Computed values

Crystal & Symmetry & Theory & Remark & CBM effective mass [m_e] \\
\hline
Ag$_2$Cu(NO$_3$)$_4$ & P$\bar{1}$, #2 & r2SCAN meta-GGA & - & 42.00 \\
CdPdNpO6 & P-31c & r2SCAN meta-GGA & - & 5.70 \\
CsMnI3 & Pm-3m & GAM & - & 0.24 \\
AuBS$_2$ & P2$_1$, #4 & WC & doubtful & 0.61 \\
Mg4CoSTe4 & I-4 & r2SCAN meta-GGA & doubtful & 2.45 \\
CH$_3$BrClF & Pnma, #62 & r2SCAN+rVV10 & doubtful & 2.30 \\
CsRbZnTe & F-43m & PBEsol+D3(BJ) & - & 0.30 \\
TiTaSbO6 & P-1 & r2SCAN meta-GGA & - & 4.30 \\